First-principles data

ZnCoP2O7 (P-1) was studied in r2SCAN+U, where its B/G equals 1.53, its v_l equals 6.02 km s⁻¹, its shear-wave speed c_s equals 3.56 km s⁻¹, its mean sound speed equals 3.94 km s⁻¹, its Debye temperature equals 531 K and its κ_min equals 1.5 W/m·K. Zn₈PdZr₃ (R3m, rhombohedral) was studied in DFT (r2SCAN) (remark: metallic, and in good metals electrons carry most of the heat), where its B/G equals 1.99, its v_l equals 5.05 km s⁻¹, its shear-wave speed c_s equals 2.77 km s⁻¹, its mean sound speed equals 3.09 km s⁻¹, its Debye temperature equals 366 K and its κ_min equals 0.94 W/m·K. Within r2SCAN+rVV10, La2GaTe (Cmcm) (remark: metallic, and in good metals electrons carry most of the heat) is found to have a B/G of 1.83, a v_l of 3.93 km s⁻¹, a shear-wave speed c_s of 2.21 km s⁻¹, a mean sound speed of 2.46 km s⁻¹, a Debye temperature of 233 K and a κ_min of 0.47 W/m·K. Within DFT (r2SCAN), Nb4Rh5In (P4/mmm) (remark: metallic, and in good metals electrons carry most of the heat) is found to have a B/G of 2.64, a v_l of 5.62 km s⁻¹, a shear-wave speed c_s of 2.82 km s⁻¹, a mean sound speed of 3.16 km s⁻¹, a Debye temperature of 375 K and a κ_min of 0.99 W/m·K. pyrochlore Mn₂Lu₂O₇ was studied in r2SCAN+U, where its B/G equals 1.71, its v_l equals 6.91 km s⁻¹, its shear-wave speed c_s equals 3.96 km s⁻¹, its mean sound speed equals 4.40 km s⁻¹, its Debye temperature equals 594 K and its κ_min equals 1.7 W/m·K. Within DFT (r2SCAN), CrAs4 (C2/c) (remark: metallic, and in good metals electrons carry most of the heat) is found to have a B/G of 1.17, a v_l of 4.59 km s⁻¹, a shear-wave speed c_s of 2.90 km s⁻¹, a mean sound speed of 3.19 km s⁻¹, a Debye temperature of 349 K and a κ_min of 0.78 W/m·K. BiAuF8 (P21/m) was studied in r2SCAN+rVV10, where its B/G equals 2.60, its v_l equals 2.99 km s⁻¹, its shear-wave speed c_s equals 1.51 km s⁻¹, its mean sound speed equals 1.69 km s⁻¹, its Debye temperature equals 209 K and its κ_min equals 0.58 W/m·K. Within r2SCAN+U, PtFe₂Sr₃O₉ (P3̄m1, trigonal) (remark: metallic, and in good metals electrons carry most of the heat) is found to have a B/G of 2.00, a v_l of 6.31 km s⁻¹, a shear-wave speed c_s of 3.46 km s⁻¹, a mean sound speed of 3.85 km s⁻¹, a Debye temperature of 502 K and a κ_min of 1.4 W/m·K. Rb2BiWO4(PO4) (Ibca) was studied in DFT (r2SCAN), where its B/G equals 2.57, its v_l equals 3.83 km s⁻¹, its shear-wave speed c_s equals 1.94 km s⁻¹, its mean sound speed equals 2.17 km s⁻¹, its Debye temperature equals 249 K and its κ_min equals 0.64 W/m·K. In₃Rh₂La₂ (C2/m, monoclinic) was studied in DFT (r2SCAN) (remark: metallic, and in good metals electrons carry most of the heat), where its B/G equals 3.05, its v_l equals 3.75 km s⁻¹, its shear-wave speed c_s equals 1.79 km s⁻¹, its mean sound speed equals 2.01 km s⁻¹, its Debye temperature equals 209 K and its κ_min equals 0.50 W/m·K. Within DFT (r2SCAN), Zn₅Pd₆Mn (Cmmm, orthorhombic) (remark: metallic, and in good metals electrons carry most of the heat) is found to have a B/G of 2.62, a v_l of 4.86 km s⁻¹, a shear-wave speed c_s of 2.44 km s⁻¹, a mean sound speed of 2.74 km s⁻¹, a Debye temperature of 338 K and a κ_min of 0.93 W/m·K. Ru₂Y₂Ge (C2/c, monoclinic) was studied in DFT (r2SCAN) (remark: metallic, and in good metals electrons carry most of the heat), where its B/G equals 2.99, its v_l equals 4.73 km s⁻¹, its shear-wave speed c_s equals 2.28 km s⁻¹, its mean sound speed equals 2.56 km s⁻¹, its Debye temperature equals 280 K and its κ_min equals 0.70 W/m·K.